DFT results

| Crystal | Symmetry | Case | Functional | Remark | Result |
|---|---|---|---|---|---|
| B4 Ba2 O11 Sc2 | C2/c | - | r2SCAN | - | ωLO,max 1437 cm^-1 |
| Co2 Mn1 N1 Pt1 | P4/mmm | - | r2SCAN | - | electric field gradient Vzz at Mn -2.39 ×10²¹ V/m²; η of the EFG at Mn 0.00; size of the Mn NMR quadrupolar coupling CQ 19.0 MHz; highest Mn NQR frequency 5.71 MHz; electric field gradient Vzz at Co -1.74 ×10²¹ V/m²; η of the EFG at Co 0.68 |
| F4 Li1 Mn1 | P2_1/c | (010) surface plane, d_slab = 11.6 Å | LDA+U | - | conduction band minimum below the vacuum level 5.98 eV |
| LaPd2Zn2 | I4/mmm | - | PBEsol+SOC | - | DOS near EF (about ±0.2 eV) 0.484 states/eV per atom |
| Co1 Ge2 Ni7 Si2 | Pm | P = 10 GPa | PBEsol | - | calculated band-gap energy 0.00 eV |
| Ag2 F6 La1 | C2/m | (010) surface plane, top layer Ag2 F6 La1, then Ag2 F6 La1 | r2SCAN | - | local moment on the silver atoms nearest the surface 0.28 μB |
| Rh1 Sc1 Sn4 | I4/mcm | 119Sn Mössbauer effect | r2SCAN | - | isomer shift (IS) at the Sn site relative to CaSnO3 or SnO2 2.16 mm/s; quadrupolar splitting for Sn -1.14 mm/s; electric field gradient Vzz at Sn 13.8 ×10²¹ V/m²; η of the EFG at Sn 0.03 |
| monoclinic Cu2SiS3 | Cc | interstitial H | r²SCAN with HSE06 band edges | - | (1+/1-) CTL above the VBM 0.94 eV; (1+/1-) CTL below the CBM 1.51 eV |
| Rb3KTl2Cl6 | C2/m | - | r²SCAN+rVV10 | - | average vibrational frequency of the rubidium atoms 77 cm^-1; average vibrational frequency of the potassium atoms 113 cm^-1; average vibrational frequency of the thallium atoms 42 cm^-1; average vibrational frequency of the chlorine atoms 115 cm^-1 |
| Na3 Tb1 Te6 Tm2 | C2/m | - | r²SCAN+rVV10 shifted to the HSE06 gap | - | n(589 nm, E ⊥ ab) 2.71; RI at 589 nm (along b) 3.01; refractive index n along [100] at λ = 589 nm 3.01 |
| La1 Mn1 N3 | P-1 | - | r2SCAN | - | electron effective mass for density of states calculations 1.6 m_0; effective density of states in the conduction band at 300 K 4.9e+19 cm⁻³; gap to the next-higher conduction band in the same spin channel 0.55 eV; hole mass 2.0 m_0; density-of-states mass md* for holes 5.3 m_0; effective valence band density of states (300 K) 3e+20 cm⁻³ |
| As1 Ni3 S1 | Pmc2_1 | - | r2SCAN | - | Ni 3d partial density of states at the Fermi level per eV per Ni atom 0.83; As 4s partial density of states at the Fermi level per eV per As atom 0.072; As 4p partial density of states at the Fermi level per eV per As atom 0.37; S 3p partial density of states at the Fermi level per eV per S atom 0.53 |
| Ga3 La4 Zn1 | I4/mmm | (001) surface plane, top layer ZnGa, then 2 La and, on the other side, top layer 2 La, then 2 Ga | r2SCAN | - | mean surface energy γ 1.18 J/m^2; tensile surface stress averaged over both faces and all in-plane directions 0.7 N/m |
| Cu1 Ni1 Rh4 | P4/mmm | - | r2SCAN | - | magnetic transition temperature (MFA) 519 K; paramagnetic Curie temperature θp 458 K; total magnon bandwidth W_mag 595 meV |
| c-BN(110) with an Y5Sn3 overlayer | - | - | r²SCAN with HSE06 band edges | this method failed its lab check | electron Schottky barrier 2.50 eV; hole Schottky barrier 3.28 eV |
| Mo3 Nb4 Rh1 | Pmmm | - | r2SCAN | - | L* (CIELAB colour) 84; CIELAB a* 2; b* value 7; C* 7 |
| Al2BN2Sb | P3m1 | - | HSE06 | - | calculated band-gap energy 0.00 eV |
| Al7 Ga2 Y3 | Cmmm | - | r2SCAN | - | volume-normalised absorption cross-section of a small spherical particle in water over 400–700 nm 11 μm²/μm³; volume-normalised absorption cross-section of a small spherical particle in water over 700–1350 nm 4.1 μm²/μm³ |
| strontium iron molybdate | I4/m | (101) surface plane, top layer O, then SrO, O and Mo and, on the other side, top layer Fe, then O | r2SCAN | - | mean surface energy γ 1.19 J/m^2; tensile surface stress averaged over both faces and all in-plane directions -1.4 N/m |
| ferrobustamite (Ca5FeSi6O18) | - | - | r²SCAN+U and HSE06 | - | static relative permittivity 7.3 |
| ZrN(100)/Cu3Al(001) stack | - | - | r²SCAN+rVV10 | - | interface separation energy 2.08 J/m^2; shortest nearest-neighbor distance across the interface 2.10 angstrom; contact potential difference (CPD) -2.60 eV |
| Fe1 Ni1 Te1 | R3m | - | r2SCAN | - | mass density 7.92 g/cm^3; energy relative to competing phases 186 meV/atom; cohesive energy 3.83 eV/atom; total DOS at the Fermi energy 0.52 per eV per atom |
| Ga2 Mg2 S3 Te2 | P-3m1 | - | GLLB-SC | - | calculated energy gap at the GLLB-SC level 2.12 eV |
| As1 Ga4 N1 P2 | Pmm2 | - | AM05 | - | atomic volume 18.2 Å^3/atom |